Calculated properties

| compound | symmetry | functional | remark | result |
|---|---|---|---|---|
| AuMoTi2 | P4/mmm, No. 123 | MACE-MPA-0 (machine-learned potential) | - | unit cell volume (4 atoms) 65.60 Å³; volume per atom 16.40 Å³ |
| wurtzite SiGe | P63mc | PBEsol | - | unit cell volume 84.82 Å³; number of atoms in the cell 4; volume per atom 21.20 Å³ |
| Co3Fe3CrNb3Ge2 | P3m1, No. 156 | r2SCAN | - | unit cell volume 162.2 Å³; number of formula units Z 1; volume per atom 13.52 Å³ |
| NbMgNa3O5 | C2/c, No. 15 | r2SCAN | - | unit cell volume (80 atoms) 902.4 Å³ |
| SbAlPAs | P3m1, No. 156 | PET-OMAD-S (machine-learned potential) | - | unit cell volume (Z = 1) 106.4 Å³ |
| AgPS3 | C2/m, No. 12 | r²SCAN+rVV10 | - | unit cell volume (20 atoms) 419.8 Å³ |
| Ge4SnSSe4 | R3m | PBEsol | doubtful: it relaxed to a cell whose proportions differ from the given one's by over 8% | unit cell volume (hexagonal axes) 668.2 Å³; number of atoms in the cell 30 |
| TaP | I41md | revTPSS | - | unit cell volume (Z = 4) 124.2 Å³ |